Simulation summary

V6SeS11 in No. 6; r2SCAN+rVV10; unit-cell volume 322.0 Å³; number of formula units Z 1